Calculated properties

Task: estimate the r2SCAN meta-GGA result for Co<sub>2</sub>PdSe<sub>4</sub> (Fd-3m, no. 227).
Answer: EFG asymmetry parameter η at the Se site 0.00

Task: estimate the r2SCAN+SOC result for W substituting for Zr (site 3 of 5) in ScZr12Zn3 (P4/mmm) (1 in 24) (remark: doubtful: it includes the strain energy of another functional's geometry).
Answer: substitution energy 1.00 eV

Q: What does r2SCAN+rVV10 give for Li<sub>2</sub>Tl<sub>3</sub>Br<sub>5</sub> (Immm, no. 71)?
A: The energy above the ground-state hull is 16 meV per atom, the cohesive energy is 3.02 eV/atom, the density is 6.13 g/cm^3 and the formation energy with SOC is -1.197 eV/atom.

Q: What does HSE06 hybrid DFT give for a Si atom occupying a Ga lattice site in chalcopyrite Ga<sub>0.5</sub>Al<sub>0.5</sub>P?
A: The E(+/0) - E<sub>VBM</sub> is 2.24 eV and the E<sub>CBM</sub> - E(+/0) is 0.05 eV.

Q: What does r2SCAN meta-GGA give for Sr<sub>4</sub>Rh (Cmce, no. 64)?
A: The ρ<sub>a</sub>(300 K) is 22 μΩ-cm, the ρ (I ∥ b) at 300 K is 20 μΩ-cm and the ρ (I ∥ c) at 300 K is 23 μΩ-cm.

Q: What does r2SCAN meta-GGA give for SrPtIn<sub>3</sub> (I4mm, no. 107)?
A: The Bader partial charge averaged over Sr sites is 1.42 e, the Bader partial charge averaged over Pt sites is -1.43 e and the Bader partial charge averaged over In sites is 0.00 e.

Task: estimate the r2SCAN meta-GGA result for EuGe (Cmcm).
Answer: magnetization M 3.58 Bohr magnetons per atom

Task: estimate the r2SCAN+rVV10 result for a random mixed crystal of V<sub>2</sub>O<sub>4.875</sub>Te<sub>0.125</sub> (Pmmn, no. 59) (remark: The cell didn't keep the structure that is given, since its atoms moved up to 2.7 Å from their sites, so its values are those of a distorted form).
Answer: mean magnitude of m<sub>s</sub>(V) inside atomic spheres 0.30 μ_B

Task: estimate the r2SCAN meta-GGA result for Sb substituting for S in Na2Al2SSe3 (C2) (1 in 6).
Answer: total spin moment m<sub>s</sub> of the cell 1 μ_B and largest local spin magnetic moment μ<sub>spin</sub> 0.353 μ_B

Task: estimate the MACE-MPA-0 (machine-learned potential) result for Sr<sub>3</sub>Pd (P6<sub>3</sub>22, no. 182).
Answer: enthalpy of formation -0.37 eV/atom

Task: estimate the r2SCAN meta-GGA result for KIn(TeO3)2 (Pnma) (at 300 K).
Answer: 100 × F<sub>cubic</sub>/F<sub>harmonic</sub> at classical thermal displacements 17, percentage contribution of four-phonon processes to the scattering of heat-carrying phonons 21 and wave-like tunneling share of κ<sub>L</sub> in percent 25

Task: estimate the r2SCAN meta-GGA result for Hf<sub>2</sub>Ru<sub>5</sub>InB<sub>2</sub> (P4/mbm, no. 127).
Answer: 5d-projected local density of states at the Fermi level per eV per hafnium atom 0.46, 4d-projected local density of states at the Fermi level per eV per ruthenium atom 0.91, 5s-projected local density of states at the Fermi level per eV per indium atom 0.005, 5p-projected local density of states at the Fermi level per eV per indium atom 0.18 and 2p-projected local density of states at the Fermi level per eV per boron atom 0.086